1. CeYTh2Se4 (P2/m): HSE calculated bandgap energy 0.00 eV
2. Rb3BiO3 (P213): r²SCAN (remark: signs depend on the cell's orientation) piezoelectric tensor component e14 0.10 C m⁻²
3. La2PdZnAs2O2 (P-4m2), -0.8% uniaxial strain along [100]: GGA-PBEsol average volume per atom 18.1 Å³/atom
4. Ti4CrN4 (I4/m), +3.6% biaxial strain in the (001) plane: mBEEF calculated bandgap energy 0.00 eV
5. Hf2NbTe6 (C2/m): LDA density of states within about 0.2 eV of the Fermi energy 0.519 states/eV per atom
6. Ca4YAu5 (P4/mmm): r²SCAN energy width ΔE of the hyperbolic window 0.00 eV, average interband dielectric loss factor ε″ over the 800–2500 nm band 15
7. Ca2NbMoO6 (P21/c): r2SCAN+U Weiss constant θ -144 K
8. Hf4NiIr (I422): r²SCAN asymmetry parameter of the electric field gradient at Hf 0.90, EFG tensor eigenvalue Vzz for Ni -0.03 ×10²¹ V/m²
9. BiHgO2Cl (P21/m): r2SCAN+rVV10 average volume per atom 19.3 Å³/atom
10. RbLiCrO4 (P63): r2SCAN shifted to the HSE06 gap energy at which direct absorption first reaches 1 per micrometre 4.48 eV, calculated offset of the absorption onset above the band gap 0.06 eV, energy at which direct absorption first reaches 10 per micrometre 4.49 eV, α_dir(589 nm) 0.00 per μm, ideal solar cell efficiency η (thickness L = 0.5 μm, direct absorption) 0.0 %
11. rhombohedral CuAlO2(01-12) on cubic CdS(110): r2SCAN+rVV10 with HSE06 band edges hole barrier from the film into the substrate 0.339 eV, electron barrier from the substrate into the film 1.73 eV
12. szmikite (MnSO4·H2O): r2SCAN+U shifted to the HSE06 gap energy at which direct absorption first reaches 1 per micrometre 6.35 eV, calculated offset of the absorption onset above the band gap 0.71 eV, energy at which direct absorption first reaches 10 per micrometre 7.61 eV, α_dir(589 nm) 0.00 per μm, ideal solar cell efficiency η (thickness L = 0.5 μm, direct absorption) 0.0 %
13. KVO2(SO4)·H2O (P212121): r²SCAN formation energy relative to the convex hull 1 meV/atom, cohesion energy 4.58 eV per atom, density 2.73 g/cm3
14. C40 CrSi2 (P6222), (0001) facet, outermost layer CrSi2, subsurface CrSi2, from the bulk band edges: HSE valence band maximum below the vacuum level 4.16 eV
15. ZrNi2Si (P63/mmc): SevenNet-l3i5 (machine-learned potential) (remark: without LO-TO splitting) top zone-centre optical mode 352 cm-1
16. Hf4PSe5 (C2/m): r²SCAN plasma energy ħω_p 2.74 eV, vF,rms 4.86 ×10⁵ m/s, λ × ρ0 34.2 ×10⁻¹⁶ Ω m², lowest plasma frequency ωp 1.52 eV, ħω_p (max) 3.81 eV, ρ0λ along the best axis 18.5 ×10⁻¹⁶ Ω m²
17. TaMn (Pm-3m): r²SCAN calculated bandgap energy 0.00 eV
18. BaLu2S4 (Fd-3m): RS-DDH calculated bandgap energy 3.90 eV
19. Sn3WO6 (P-1), no spin: r²SCAN average volume per atom 16.9 Å³/atom
20. Sr3U2PuN6 (C2/m): r²SCAN N(EF) including spin-orbit coupling 0.44 per eV per atom
21. Mg2Rh5SiP2 (P4/mbm): r²SCAN maximum ρλ over the transport axes 36.2 ×10⁻¹⁶ Ω m²
22. BaBeH4 (P42/nmc): r2SCAN shifted to the HSE06 gap energy at which direct absorption first reaches 1 per micrometre 4.30 eV, calculated offset of the absorption onset above the band gap 0.19 eV, energy at which direct absorption first reaches 10 per micrometre 4.66 eV, α_dir(589 nm) 0.00 per μm, ideal solar cell efficiency η (thickness L = 0.5 μm, direct absorption) 0.0 %
23. Mg6Se5S (C2/m), positive charge carriers (holes): HSE06 with spin–orbit coupling thermoelectric power (TEP) at 600 K with doping of 1e+18 per cubic centimetre 668 uV/K, thermoelectric power (TEP) at 600 K with doping of 1e+19 per cubic centimetre 470 uV/K, thermoelectric power (TEP) at 600 K with doping of 1e+20 per cubic centimetre 279 uV/K, thermoelectric power (TEP) at 600 K with doping of 1e+21 per cubic centimetre 118 uV/K
24. MgP (P42/mnm), at 300 K: r²SCAN lattice thermal conductivity κL in the a direction 12 W/m-K, b-axis lattice thermal conductivity 12 W/m-K, phonon thermal conductivity parallel to c 15 W/m-K